Computed values

When YFe5P3 (Pnma, orthorhombic) is calculated with r2SCAN, the states at the Fermi level per eV per atom of its element (Y 4d) is 0.29, the states at the Fermi level per eV per atom of its element (Fe 3d) is 0.63 and the states at the Fermi level per eV per atom of its element (P 3p) is 0.15. We ran r2SCAN on Ti3Pt3Zn2 (Immm, orthorhombic) and found that its states at the Fermi level per eV per atom of its element (Ti 3d) is 0.75, its states at the Fermi level per eV per atom of its element (Pt 5d) is 0.16 and its states at the Fermi level per eV per atom of its element (Zn 3d) is 0.009. When Sr2Pt6BAs (I4mm, tetragonal) is calculated with r2SCAN, the states at the Fermi level per eV per atom of its element (Sr 4d) is 0.12, the states at the Fermi level per eV per atom of its element (Pt 5d) is 0.11, the states at the Fermi level per eV per atom of its element (B 2p) is 0.075, the states at the Fermi level per eV per atom of its element (As 4s) is 0.031 and the states at the Fermi level per eV per atom of its element (As 4p) is 0.19. When Sr2ScAu4Ga3 (P-4m2) is calculated with r2SCAN, the states at the Fermi level per eV per atom of its element (Sr 4d) is 0.45, the states at the Fermi level per eV per atom of its element (Sc 3d) is 0.84, the states at the Fermi level per eV per atom of its element (Au 5d) is 0.088, the states at the Fermi level per eV per atom of its element (Ga 4s) is 0.047 and the states at the Fermi level per eV per atom of its element (Ga 4p) is 0.55. We ran r2SCAN+U on Tl2CoF6 (C2/m, monoclinic) and found that its states at the Fermi level per eV per atom of its element (Tl 6s) is 0.72, its states at the Fermi level per eV per atom of its element (Tl 6p) is 0.028, its states at the Fermi level per eV per atom of its element (Co 3d) is 0.070 and its states at the Fermi level per eV per atom of its element (F 2p) is 0.11. We ran r2SCAN on La4NS3 (I4/mmm, tetragonal) and found that its states at the Fermi level per eV per atom of its element (La 5d) is 0.66, its states at the Fermi level per eV per atom of its element (La 4f) is 0.14, its states at the Fermi level per eV per atom of its element (N 2p) is 0.063 and its states at the Fermi level per eV per atom of its element (S 3p) is 0.050. We ran r2SCAN on Ni6S5 (Cmc2_1, orthorhombic) and found that its states at the Fermi level per eV per atom of its element (Ni 3d) is 0.54 and its states at the Fermi level per eV per atom of its element (S 3p) is 0.34. When LaAg2As2 (I4/mmm) is calculated with r2SCAN, the states at the Fermi level per eV per atom of its element (La 5d) is 0.48, the states at the Fermi level per eV per atom of its element (La 4f) is 0.15, the states at the Fermi level per eV per atom of its element (Ag 4d) is 0.091, the states at the Fermi level per eV per atom of its element (As 4s) is 0.031 and the states at the Fermi level per eV per atom of its element (As 4p) is 0.52.